First-principles data

Q: What does r2SCAN with HSE06 band edges give for substitutional fluorine on the sulfur site in hafnium disulfide in Fd-3m (in the growth that favours it most)?
A: The formation energy with Fermi level at valence band top (charge +1) is -0.96 eV and the formation energy with Fermi level at valence band top (charge 0) is 0.47 eV.

Task: estimate the r2SCAN+rVV10 result for CaLa2Te2 in P4/mbm.
Answer: electrons per atom (filled shells, Te 5p) 4.5 and band centre from the Fermi level (filled shells, Te 5p) -4.24 eV

Q: What does DFT (PBEsol) give for PbCd5Se6 (lead cadmium selenide) in C2/m (remark: without LO-TO splitting)?
A: The highest zone-center phonon frequency is 165 cm⁻¹.

Task: estimate the hybrid DFT (HSE06) result for the (001) LuAP perovskite surface (terminated by 2 O over O, from the bulk band edges).
Answer: surface electron affinity -0.19 eV

Q: What does r2SCAN+rVV10 give for InSbSe3 in P321?
A: The barrier to sliding is 0.54 meV/Å² and the barrier to sliding, at the harder gap if there are two is 0.73 meV/Å².

Q: What does DFT (PBEsol) give for the (110) surface of PrCrO4 in I41/amd (10.2 Å film)?
A: The net magnetic moment is 0.50 μB per atom.

Task: estimate the hybrid DFT (HSE06) result for C8H14N2O7S2 in P2/c.
Answer: computed least direct gap 4.91 eV and computed band gap with spin-orbit coupling 4.91 eV

Q: What does DFT (r2SCAN) give for BaAu2In2 intermetallic in I4/mmm?
A: The mean Bader basin volume (Ba) is 27.2 Å³, the mean Bader basin volume (Au) is 29.1 Å³ and the mean Bader basin volume (In) is 22.9 Å³.

Task: estimate the DFT (r2SCAN) result for LaY3Sc4O12 (lanthanum yttrium scandium oxide) in Pm (at 300 K).
Answer: frequency below which heat is carried in 100 nm grains (50%) 74 cm-1 and frequency below which heat is carried in 100 nm grains (90%) 327 cm-1

Task: estimate the DFT (r2SCAN) result for HgZn2Sb3 (mercury zinc antimonide) in Pbca.
Answer: density 7.39 g/cm³, energy above competing phases 51 meV/atom and cohesive energy 1.86 eV/atom

Task: estimate the r2SCAN+rVV10 with HSE06 band edges result for an arsenic vacancy in WZ indium arsenide (in the growth that favours it most).
Answer: formation energy with Fermi level at valence band top (charge +3) 1.97 eV, formation energy with Fermi level at valence band top (charge +2) 2.13 eV, formation energy with Fermi level at valence band top (charge +1) 1.57 eV, formation energy with Fermi level at valence band top (charge 0) 2.04 eV and formation energy with Fermi level at valence band top (charge -1) 2.64 eV

Q: What does DFT (r2SCAN) give for PdPtIn2 intermetallic in P4/mmm?
A: The states at the Fermi level per eV per atom of its element (Pd 4d) is 0.20, the states at the Fermi level per eV per atom of its element (Pt 5d) is 0.26, the states at the Fermi level per eV per atom of its element (In 5s) is 0.084 and the states at the Fermi level per eV per atom of its element (In 5p) is 0.26.

Task: estimate the DFT (r2SCAN) result for Mn12Zn4CN3 in P4/mmm.
Answer: shear modulus 83.6 GPa, Young's modulus 205 GPa, Poisson ratio 0.23, density 6.53 g/cm³, hydrostatic bulk modulus 126 GPa and universal anisotropy index 0.09

Task: estimate the r2SCAN+rVV10 result for TlAuBr6 in P-1.
Answer: computed band gap 1.27 eV

Q: What does r2SCAN with spin–orbit coupling give for mobile electrons in Ba2ZnBiP (barium zinc bismuth phosphide) in P21/m (remark: The undoped crystal's own electrons and holes change the coefficient by 10 μV/K or more up to 10¹⁹ per cm³ at 600 K and up to 10²⁰ at 900 K, and the second set's often at heavier doping and lower temperature too. Those values, of which some even have their sign reversed, hang on the gap, and on giving electrons and holes the same relaxation time. r2SCAN usually makes a gap too narrow. HSE06 gives these bands a gap of 0.64 eV)?
A: The Seebeck coefficient at 600 K (doping 1e+18 per cm³) is -46 μV/K, the Seebeck coefficient at 600 K (doping 1e+19 per cm³) is -441 μV/K, the Seebeck coefficient at 600 K (doping 1e+20 per cm³) is -274 μV/K and the Seebeck coefficient at 600 K (doping 1e+21 per cm³) is -99 μV/K.

Q: What does r2SCAN with spin–orbit coupling give for cuprous oxide in Cmcm (remark: The undoped crystal's own electrons and holes change the coefficient by 10 μV/K or more up to 10¹⁸ per cm³ at 600 K and up to 10¹⁹ at 900 K, and the second set's often at heavier doping and lower temperature too. Those values, of which some even have their sign reversed, hang on the gap, and on giving electrons and holes the same relaxation time. r2SCAN usually makes a gap too narrow. HSE06 gives these bands a gap of 1.89 eV)?
A: The undoped Seebeck coefficient (600 K) is -54 μV/K and the undoped Seebeck coefficient (900 K) is -71 μV/K.

Task: estimate the r2SCAN+rVV10 shifted to the HSE06 gap result for Ni(NH3)4(SCN)2 in C2/m.
Answer: refractive index at 589 nm (along b) 1.59, refractive index at 589 nm (at 35° from c) 1.60 and refractive index at 589 nm (at 47° from a) 2.00

Q: What does r2SCAN+rVV10 give for NiTe in R-3m?
A: The states at the Fermi level per eV per atom of its element (Ni 3d) is 0.69, the states at the Fermi level per eV per atom of its element (Te 5s) is 0.022 and the states at the Fermi level per eV per atom of its element (Te 5p) is 0.56.

Task: estimate the r2SCAN+U result for CdFeSn(PO4)3 in R3c.
Answer: net magnetic moment 0.00 μB per atom

Task: estimate the DFT (r2SCAN) result for CuSn2GaO4 (copper tin gallium oxide) in C2/m.
Answer: lattice constant a 11.81 Å, lattice constant b 3.234 Å and lattice constant c 6.100 Å

Q: What does r2SCAN+rVV10 give for Sb-121 Mossbauer data on La2PdPtSb2 (lanthanum palladium platinum antimonide) in P3m1?
A: The mean isomer shift against InSb is 1.94 mm/s.

Q: What does r2SCAN+rVV10 give for Cd5SeS4 in R3m?
A: The volume is 25.7 Å³ per atom.

Q: What does DFT (r2SCAN) give for the (111) half-Heusler NbCoSb surface in F-43m (terminated by Sb over Co and, on the other side, terminated by Nb over Co)?
A: The mean surface energy is 1.18 J/m² and the mean tensile surface stress averaged over directions is 3.2 N/m.

Task: estimate the DFT (r2SCAN) result for Ca2Pd6BAs in Pmmn.
Answer: resistivity times mean free path along worst axis 33.0 ×10⁻¹⁶ Ω m²